DFT results

LDA run on Bi3Sb3S4Te5 (space group P1), two-dimensional (2D) nanosheet, 1-layer slab (remark: doubtful) finished: surface ionization energy = 5.39 eV
r2SCAN run on BaSr2RhO6 (space group P21/c) finished: energy above hull = 92 meV/atom, cohesive energy = 4.90 eV/atom, density = 5.47 g/cm³
r2SCAN+rVV10 run on BaAg2Te2Se6 (space group P-1) finished: nearest neighbours (Te–Se) = 2.58 Å, nearest neighbours (Ag–Se) = 2.63 Å, nearest neighbours (Ba–Se) = 3.23 Å
r2SCAN run on Ra3Am2MoO9 (space group P-3m1) finished: computed band gap = 0.00 eV
HSE06 run on CsKGa2Pb2 (space group P4mm) (remark: doubtful: it relaxed to a cell whose proportions differ from the given one's by over 8%) finished: formation energy = -0.16 eV per atom
r2SCAN run on LaPSe4 (space group P2_1/m), P 2p, reference: CoP, in space group 62 finished: binding energy from the valence band top = 130.76 eV, binding energy shift = 1.26 eV, initial state part of the shift = 0.40 eV, screening part of the shift = 0.86 eV
r2SCAN run on Sr2RhAu3Ga4 (space group P-4m2) finished: states at the Fermi level = 0.52 per eV per atom
r2SCAN with HSE06 band edges run on Mg2SnS4 (space group Pnma), N on S's site, site 4c at 0.41 0.25 0.3, in the growth that favours it most finished: formation energy with Fermi level in mid gap = 2.76 eV
r2SCAN run on ZrTi2GaC (space group P4/mmm) finished: interband ε2 (0.5 eV) = 29, interband ε2 (0.75 eV) = 21, interband ε2 (1 eV) = 18, interband ε2 (1.25 eV) = 16, interband ε2 (1.5 eV) = 14, interband ε2 (2 eV) = 18
PBEsol run on FeSb2(010) surface (space group Pnnm), slab thickness = 9.6 Å finished: mean distance to the nearest neighbour = 2.525 Å, distance between the film's outermost nuclei = 8.504 Å, shortest distance between two atoms = 2.506 Å
r2SCAN run on Ti3VGa2 (space group P-3m1) finished: interband ε2 (0.5 eV) = 20, interband ε2 (0.75 eV) = 29, interband ε2 (1 eV) = 26, interband ε2 (1.25 eV) = 29, interband ε2 (1.5 eV) = 28, interband ε2 (2 eV) = 25
r2SCAN+rVV10 run on SrHgPaCl6 (space group P-31c) finished: electrons per atom (filled shells, Hg 5d) = 10, band centre from the valence band top (filled shells, Hg 5d) = -4.77 eV, electrons per atom (filled shells, Pa 6d) = 2.1, electrons per atom (filled shells, Pa 5f) = 1.8, band centre from the valence band top (filled shells, Pa 5f) = -1.60 eV, electrons per atom (filled shells, Cl 3p) = 5.4
r2SCAN run on Ag5Zn (space group R32) (remark: metallic, and in good metals electrons carry most of the heat) finished: bulk over shear modulus = 4.00, longitudinal sound speed = 3.73 km/s, transverse sound speed = 1.62 km/s, mean sound speed = 1.83 km/s, Debye temperature = 212 K, minimum lattice thermal conductivity = 0.59 W/(m K)
r2SCAN run on Cr2FeC2 (space group Cmcm) finished: states at the Fermi level = 0.58 per eV per atom
HSE06 run on Pb3CdTe4 (space group R-3m), -2.4% biaxial strain in the (0001) plane finished: strain normal to the (0001) plane = 2.510 %
r2SCAN run on ZrCuGeAs (space group P4/nmm) finished: unscreened plasma energy of free electrons = 3.08 eV, least unscreened plasma energy over polarisations = 1.77 eV, lowest plasmon = 18.15 eV, sunlight absorbed by an opaque piece = 47 %, daylight through a 10 nm film = 22 %, width of hyperbolic range = 0.00 eV
vdW-DF2 run on SiO2 (space group C2/m), point defect H(O) (site 4 of 8), 1 out of 24 (remark: doubtful: it includes the strain energy of another functional's geometry) finished: substitution energy = 6.69 eV
r2SCAN+D3(BJ) run on LiTaO3 (space group Pm-3m) finished: lowest optical phonon at the zone centre (negative if imaginary) = -226.4 cm⁻¹, mean electronic relative permittivity = 4.675, long-wavelength refractive index (mean over directions) = 2.162, birefringence (extraordinary less ordinary index) = 0.000; vs lab value: LiTaO3 (R3c): electronic permittivity = 4.5 (single crystal, in the basal plane, 300 K, infrared reflectivity fit), refractive index = 2.18 (single crystal, at 633 nm, listed as n0), size of the birefringence = 0.002 (stoichiometric composition)
r2SCAN run on CaAg2Ga4 (space group C2/m) finished: reflectance (450 nm) = 66 %, reflectance (550 nm) = 67 %, reflectance (633 nm) = 66 %, reflectance (650 nm) = 67 %
r2SCAN run on cubic CoO (space group Fm-3m) finished: density = 6.58 g/cm³, cohesive energy = 4.86 eV/atom; vs lab value: density = 6.47 g/cm³ (293 K), cohesive energy = 4.86 eV per atom (heats of formation)
LDA run on Mg2ScPd2 (space group C2/m) finished: density of states within about 0.2 eV of the Fermi level = 0.460 states/eV per atom
r2SCAN-L run on SnH2F2 (space group P2_1), two-dimensional (2D) nanosheet, 2-layer (remark: doubtful) finished: electron effective mass = 1.95 electron masses
r2SCAN run on Y2Rh2Al3 (space group C2/m) finished: interband ε2 (3 eV) = 11, interband ε2 (5 eV) = 6.6
PBEsol run on Y2LuAlO (space group P4/mmm), external pressure of 10 GPa finished: lowest optical phonon at the zone centre (negative if imaginary) = 131.0 cm⁻¹
r2SCAN run on Pd6Ge2Sb (space group P-62m) finished: formation energy = -0.46 eV per atom
HSE06 + SOC run on RbGeIO6 (space group P312), holes (remark: The holes are so heavy that they may hop rather than move in bands, which the calculation assumes) finished: Seebeck coefficient at 300 K (doping 1e+18 per cm³) = 858 μV/K, Seebeck coefficient at 300 K (doping 1e+19 per cm³) = 660 μV/K, Seebeck coefficient at 300 K (doping 1e+20 per cm³) = 461 μV/K, Seebeck coefficient at 300 K (doping 1e+21 per cm³) = 262 μV/K
rev-vdW-DF2 run on La6AsP3Se2 (space group C2) finished: density of states within about 0.4 eV of the Fermi level = 0.359 states/eV per atom
r2SCAN run on Ba3MgGa4 (space group Pmmn) finished: resistivity times mean free path along worst axis = 115 ×10⁻¹⁶ Ω m²
r2SCAN run on CrFe2Pt9 (space group P4/mmm) finished: states at Fermi level with spin-orbit coupling = 0.96 per eV per atom, cohesive energy with spin-orbit coupling = 5.21 eV/atom
r2SCAN+rVV10 run on amorphous boron-nitrogen (74 at.% B and 26 at.% N, density 2.911 g/cm³) (remark: a learned potential made the glass) finished: pressure = 8.3 GPa
Boltzmann equation in r2SCAN run on BaGa2B2O7 (space group Cmcm) finished: share of the lattice thermal conductivity that is tunnelling between modes at 300 K by the Boltzmann equation in r2SCAN = 7.55 %, ratio of the best direction's lattice thermal conductivity to the worst's at 300 K by the Boltzmann equation in r2SCAN = 1.44, lattice thermal conductivity in r2SCAN at 300 K in the worst direction = 3.32 W/(m K), mean width of the phonons, as a share of their frequency, at 300 K by the Boltzmann equation in r2SCAN = 2.43 %, mean lattice thermal conductivity at 300 K by the Boltzmann equation in r2SCAN = 4.11 W/(m K)
HSE06 run on SrYIO6 (space group P-31c) finished: computed least direct gap = 4.70 eV, computed band gap with spin-orbit coupling = 4.60 eV, computed least direct gap with spin-orbit coupling = 4.70 eV